- orthorhombic intermetallic TiWAl6 (space group Cmmm): PBEsol unit cell volume (16 atoms) 241.0 Å³
- B2Al2NP3 (space group C2): r2SCAN unit cell volume (Z = 2) 213.5 Å³